First-principles data

KHSeO3 (P-1), at 300 K
functional: DFT (r2SCAN)
lattice thermal conductivity within one 100 nm grain (a): 0.96 W/(m K)
lattice thermal conductivity within one 100 nm grain (b): 1.0 W/(m K)

PtSi(100)/cubic ZnS(110) interface
functional: r2SCAN+rVV10
shortest distance across: 2.18 Å
interface dipole: 0.0714 eV

Pnma PbBr2(001) on R-3m KLaTe2(0001)
functional: r2SCAN+rVV10
work of separation: 0.40 J/m²
shortest distance across: 3.17 Å
interface dipole: 1.26 eV

Ti₃Zn₂In (P4/mmm)
functional: DFT (r2SCAN)
electrons per atom (filled shells, Ti 3d): 3.1
band centre from the Fermi level (filled shells, Ti 3d): -1.47 eV
electrons per atom (filled shells, Zn 3d): 9.9
band centre from the Fermi level (filled shells, Zn 3d): -7.19 eV
electrons per atom (filled shells, In 5s): 1.1
band centre from the Fermi level (filled shells, In 5s): -6.45 eV

WSeS (P-3m1), Se vacancy, in the growth that favours it most
functional: r2SCAN+rVV10 with HSE06 band edges
formation energy with Fermi level at valence band top (charge 0): 1.95 eV
formation energy with Fermi level at valence band top (charge -1): 3.00 eV
formation energy with Fermi level at valence band top (charge -2): 4.64 eV

Zr₃OsB₄ (Pmmm), element: B
functional: DFT (r2SCAN)
mean screening shift of B 1s: -0.15 eV

AgAuIn₄ (P6̄m2), 3 + 3 superlattice
functional: HSE12s
volume: 23.0 Å³/atom

Li₁₂Mg₆Al (R3̄)
functional: r2SCAN+rVV10
shear modulus: 13 GPa
Young's modulus: 33 GPa

Ca₃Al₄Si₆ (P3̄m1)
functional: DFT (r2SCAN)
reflectance (450 nm): 48 %
reflectance (550 nm): 43 %
reflectance (633 nm): 42 %
reflectance (650 nm): 42 %

Ca₂Pt₂In (C2/c), +0.5% biaxial strain in the (100) plane
functional: hybrid DFT (HSE06)
volume: 23.0 Å³/atom

Rb₂Cr₃MoF₁₂ (C2/m)
functional: r2SCAN+U
magnetisation: 0.32 T
spin polarisation at Fermi level: 100 %

YPd₅Sn (P4/mmm)
functional: DFT (r2SCAN)
bulk modulus: 135 GPa

NiVTe₅ (Cmcm)
functional: r2SCAN+rVV10
mean Bader charge (Ni): 0.01 e
mean Bader charge (V): 1.13 e
mean Bader charge (Te): -0.23 e

Ni3SnN (Pm-3m), (310) surface, no spin
functional: DFT (r2SCAN)
surface energy: 0.78 J/m2

(110)-oriented LiMnNiGe surface (F4̄3m)
functional: DFT (r2SCAN)
surface energy: 1.26 J/m2

FeCuZn₃ (P2₁/m)
functional: DFT (r2SCAN)
field gradient Vzz (Fe): 4.23 ×10²¹ V/m²
field gradient's asymmetry (Fe): 0.66
field gradient Vzz (Cu): -1.62 ×10²¹ V/m²
field gradient's asymmetry (Cu): 0.45
quadrupole coupling size (Cu): 8.60 MHz
highest NQR line (Cu): 4.44 MHz